With DFT-r2SCAN, we obtain for monoclinic Sr₈Ag₂Si (Cm, no. 8) a hull distance of 103 meV per atom, an atomization energy per atom of 2.38 eV per atom and a mass per unit volume of 3.40 g cm⁻³.
With DFT-r2SCAN, we obtain for an electron trapped by its own lattice distortion in orthorhombic SrLaGa₃O₇ (Cmm2, no. 35) a stabilisation energy of the self-trapped state of 0.11 eV, an energy level below the conduction band minimum of 2.02 eV and a lattice deformation energy of 1.91 eV.
With DFT-r2SCAN, we obtain for the cubic NiZn₄ (321) surface (Im3̄m, no. 229) (nonmagnetic calculation) a specific surface energy of 1.11 J/m2.
With evGW0@PBEsol, we obtain for tetragonal KN3 (I4/mcm) (-3% uniaxial strain along [100], other dimensions held) a calculated lowest direct band-gap energy E_dir of 7.591 eV.
Calculations on monoclinic LaIn₂PuTe₄ (P2/m, no. 10) with r2SCAN+rVV10 yield a ΔEf of -1.08 eV per atom.
With DFT-r2SCAN, we obtain for trigonal Cs₂Tl₄O₇ (P3̄1m, no. 162) a V/N of 18.0 A^3/atom.
With PBEsol+SOC, we obtain for tetragonal FeAu₃ (I4/mmm, no. 139) a calculated band gap of 0.00 eV.
Calculations on K4VP2S9 (Pna21) with r2SCAN+rVV10 shifted to the HSE06 gap yield a calculated blueshift of the absorption onset from the bandgap of 0.30 eV, an optical absorption edge at 10 μm⁻¹ (direct transitions only) of 3.54 eV, a linear absorption coefficient (direct transitions, 589 nm) of 0.00 per μm and an ideal PCE at 0.5 μm absorber thickness (direct transitions only) of 9.9 %.
Calculations on tetragonal Ti₃CoRh₂ (P4/mmm, no. 123) with PET-OMat-S (machine-learned potential) yield a bulk modulus K of 174 GPa.
With DFT-r2SCAN, we obtain for monoclinic Zn₇Ga₃ (C2/m, no. 12) a ΔEf of 0.06 eV per atom.
Calculations on orthorhombic BaLaAgSe₂S (Cmcm, no. 63) with r2SCAN+rVV10 yield a normalized first moment of the occupied La 4f projected density of states about the VBM of -1.12 eV, a Se 4p PDOS per atom integrated over occupied states of 5.0, a normalized first moment of the occupied Se 4p projected density of states about the VBM of -1.59 eV, a S 3p PDOS per atom integrated over occupied states of 5.0 and a normalized first moment of the occupied S 3p projected density of states about the VBM of -2.43 eV.
Calculations on Cu2InS3 (Fdd2) with DFT-r2SCAN yield a ħω_p of 2.28 eV, an rms band velocity at the Fermi level of 2.96 ×10⁵ m/s, a bulk resistivity × electron mean free path of 29.9 ×10⁻¹⁶ Ω m², a ħω_p,min of 1.98 eV, a highest plasma frequency ωp in any direction of 2.48 eV and a ρ × λ (best axis) of 24.6 ×10⁻¹⁶ Ω m².